Simulation summary

With DFT (LDA), we obtain for the (010) surface of CaMgAuIn [Cmc2_1] (10.4 Å film) an E_vac − EF of 2.27 eV. With DFT-r2SCAN, we obtain for Zr2Ti2C3 [C2/m] an atomic volume of 13.4 Å³/atom. Calculations on Ca2Rh2Cu [Immm] with DFT-r2SCAN yield a 3d-projected local density of states at the Fermi level per eV per calcium atom of 0.22, a 4d-projected local density of states at the Fermi level per eV per rhodium atom of 0.61 and a 3d-projected local density of states at the Fermi level per eV per copper atom of 0.19. Calculations on Sc4AlN3 [P6_3/mmc] with DFT-PBEsol yield a density of states N(E) averaged over approximately EF ± 0.4 eV of 0.283 states/eV per atom. With DFT-r2SCAN, we obtain for the (001) surface of Rb2BeF4 (rubidium fluoroberyllate) [Pnma] (Rb termination above 2 F) an occupied surface-state level above the bulk VBM of 0.20 eV and a direction-averaged surface stress (tensile positive) of 0.2 N/m. With DFT-HSE06, we obtain for MnGaIrO6 [C2/c] a theoretical min. direct gap of 1.13 eV. Calculations on La5RhTe4 [I4/mmm] with r2SCAN+rVV10 yield a wavelength at the reflectance minimum of 530 nm and a reflectivity at the dip wavelength of 22 %. Calculations on CdI2-type silicon(IV) sulfide (+1.5% uniaxial strain along [11-20]) with r2SCAN+D3(BJ) yield a softest optical mode frequency at q = 0 (negative if unstable) of 237.9 cm^-1.